DFT results

[r²SCAN+rVV10] C₁₅H₁₃F₂NO₄ [P-1, no. 2]: hole mass (along b) = 2.5 m_e
[r²SCAN] AuCrGeSe₃ [Cmcm, no. 63]: hole mass (along a) = 0.61 m_e, hole mass (along b) = 0.69 m_e, hole mass (along c) = 1.5 m_e
[r²SCAN+rVV10] RbBiSnBr6 [P312]: hole mass (in the ab plane) = 5.9 m_e, hole mass (along c) = 3.4 m_e
[r²SCAN] Na₆BrCl₅ [C2/m, no. 12]: hole mass (at 19° from the normal to the bc plane) = 2.6 m_e, hole mass (at 19° from c) = 5.4 m_e, hole mass (along b) = 7.0 m_e
[r²SCAN+rVV10] C₁₂H₈CdI₂N₄O [P2₁, no. 4]: hole mass (along b) = 7.4 m_e, hole mass (at 2° from a) = 20 m_e
[r²SCAN+U+rVV10] RbMnSnBr₅ (rubidium manganese tin bromide) [C2/c, no. 15]: hole mass (at 3° from c) = 0.48 m_e, hole mass (along b) = 3.2 m_e, hole mass (at 3° from the normal to the bc plane) = 6.6 m_e
[r²SCAN+rVV10] Cs₂RbSn₂Br₇ (cesium rubidium tin bromide) [I4/mmm, no. 139]: hole mass (in the ab plane) = 0.11 m_e
[r²SCAN] ZrH2Po [R3m]: hole mass (in the ab plane) = 0.20 m_e, hole mass (along c) = 0.82 m_e
[r²SCAN+rVV10] KCrO₃(IO₃) [P2₁/c, no. 14]: hole mass (along b) = 9.7 m_e, hole mass (at 11° from a) = 18 m_e, hole mass (at 11° from the normal to the ab plane) = 30 m_e
[r²SCAN+rVV10] CsKNa2Te2 [P4mm]: hole mass (in the ab plane) = 1.1 m_e, hole mass (along c) = 8.2 m_e
[r²SCAN+rVV10] CsRb3K2Sb2 [P3m1]: hole mass (in the ab plane) = 2.8 m_e, hole mass (along c) = 3.4 m_e
[r²SCAN] Ba₂Zn₂B₆O₁₃ [P-1, no. 2]: hole mass (at 2° from a) = 3.7 m_e, hole mass (at 8° from the normal to the ac plane) = 7.0 m_e, hole mass (at 4° from the normal to the ab plane) = 32 m_e
[r²SCAN] BaNpMoO6 [P312]: hole mass (in the ab plane) = 25 m_e
[r²SCAN+rVV10] Ba₂SnTe₂Se₂ [P2₁/m, no. 11]: hole mass (along b) = 0.24 m_e, hole mass (at 4° from the normal to the bc plane) = 1.2 m_e, hole mass (at 4° from c) = 1.3 m_e
[r²SCAN] TlZnScF₆ (thallium zinc scandium fluoride) [Imma, no. 74]: hole mass (along a) = 1.3 m_e
[r²SCAN+rVV10] Rb2Sn2SbP [P3m1]: hole mass (in the ab plane) = 0.40 m_e, hole mass (along c) = 0.89 m_e
[r²SCAN+U+rVV10] rhombohedral CrI₃: hole mass (in the ab plane) = 1.2 m_e, hole mass (along c) = 3.0 m_e
[r²SCAN+U] Ca2Fe2O5 [Pbam]: hole mass (along c) = 0.79 m_e, hole mass (along b) = 14 m_e, hole mass (along a) = 17 m_e
[r²SCAN+rVV10] ZrGeTe3Se [Cmc21]: hole mass (along c) = 0.26 m_e, hole mass (along a) = 0.97 m_e, hole mass (along b) = 0.99 m_e
[r²SCAN+U] Fe₂ScSnO₆ (iron scandium tin oxide) [P1, no. 1]: hole mass (at 13° from b) = 11 m_e, hole mass (at 11° from [10−1]) = 21 m_e
[r²SCAN+rVV10] Cs₂ThBr₈ (cesium thorium bromide) [C2/m, no. 12]: hole mass (along b) = 0.92 m_e, hole mass (at 3° from [10−1]) = 12 m_e, hole mass (at 22° from [101]) = 28 m_e
[r²SCAN+U] Fe2CrO4 [P41]: hole mass (along c) = 16 m_e
[r²SCAN] Na₄CuAgAs₂ (sodium copper silver arsenide) [C2/m, no. 12]: hole mass (at 4° from the normal to the ab plane) = 0.34 m_e, hole mass (along b) = 0.94 m_e, hole mass (at 4° from a) = 1.4 m_e
[r²SCAN+rVV10] Tl₄Ta₂S₁₁ (thallium tantalum sulfide) [P-1, no. 2]: hole mass (at 7° from [11−1]) = 0.98 m_e, hole mass (at 11° from [111]) = 2.1 m_e, hole mass (at 7° from [1−10]) = 5.8 m_e